- Li2Sn(OH)6·2H2O [P21/c]: r2SCAN+rVV10 mean Bader basin volume (Li) 3.0 Å³, mean Bader basin volume (Sn) 10.0 Å³, mean Bader basin volume (O) 16.3 Å³, mean Bader basin volume (H) 1.7 Å³
- MgLu₂SiO₆ [I4/m]: MS-PBEl hole mass (harmonic mean over directions) 2.152 m_e
- Ti₄FeCu₃ [P4/mmm]: r2SCAN (remark: doubtful) formation energy -0.12 eV/atom
- Li₂CeVO₄ [I4̄m2]: r2SCAN+U distance to the next valence band of its spin 0.05 eV
- Co₃Pd₂Pt₃ [P3m1]: PBEsol+DMFT largest lasting moment of a d shell in the paramagnet 1.617 μB, largest instantaneous moment of a d shell 1.909 μB, mass enhancement of the quasiparticles 3.478
- Nb₅Ni₂ [I4/mmm]: WC computed band gap 0.00 eV
- PtVO2 [C2/m]: r2SCAN+U magnetic moment 0.00 μB/atom
- CaScGaS₄ [Imma], at 600 kelvin: r2SCAN lattice thermal conductivity (a) 3.5 W/(m K), lattice thermal conductivity (b) 3.9 W/(m K), lattice thermal conductivity (c) 3.9 W/(m K)
- Li₂CaPuCl₈ [P1̄]: r2SCAN+rVV10 site moments (Pu) 3.84 μB
- TiSiC₂ [R3m]: TASK electron effective mass 0.76 m_e
- ZnSiAsP [I2₁2₁2₁], missing As atom: HSE06 transition level above valence band (+1/0) 0.68 eV, transition level below conduction band (+1/0) 1.14 eV, transition level above valence band (0/-1) 0.86 eV, transition level below conduction band (0/-1) 0.96 eV
- SrHfTeO6 [P-31c]: r2SCAN highest phonon frequency 714 cm-1, highest longitudinal phonon frequency at gamma 714 cm-1, mean phonon frequency 363 cm-1, Debye temperature of the mean phonon frequency 697 K, widest phonon gap 76 cm-1, zero point energy 67.6 meV/atom
- AuAgIn₄ [P4/mmm]: PBEsol volume 23.4 Å³/atom
- Sr₂Ag [I4/mmm]: LDA computed band gap 0.00 eV
- Cr₂V₂O₇ [P1̄]: r2SCAN+U magnetic moment 0.73 μB/atom
- Cs2Ag2NpTe4 [C2/m]: r2SCAN+rVV10 electron mass (at 3° from a) 2.1 m_e, electron mass (along b) 4.4 m_e, electron mass (at 3° from the normal to the ab plane) 8.8 m_e